Calculated properties

NaYW2O8 (C2/m) by the study of doping limits (r2SCAN, against HSE06's band edges) => VBM-referenced Fermi energy at the hole-doping limit 1.78 eV, n-type pinning energy below the CBM 0.70 eV
Bi2 S1 Se2 (Pnma, No. 62) by the study of doping limits (r2SCAN+rVV10, against HSE06's band edges) => VBM-referenced Fermi energy at the hole-doping limit 0.23 eV, n-type pinning energy below the CBM 0.01 eV
15R-SiC (R3m) by the study of doping limits (r2SCAN, against HSE06's band edges) => VBM-referenced Fermi energy at the hole-doping limit -0.60 eV, n-type pinning energy below the CBM -1.61 eV
LuCuO2 (P63/mmc) by the study of doping limits (r2SCAN, against HSE06's band edges) => VBM-referenced Fermi energy at the hole-doping limit -0.22 eV
RbSb (P21/c) by the study of doping limits (r2SCAN+rVV10, against HSE06's band edges) => VBM-referenced Fermi energy at the hole-doping limit -0.56 eV, n-type pinning energy below the CBM -0.39 eV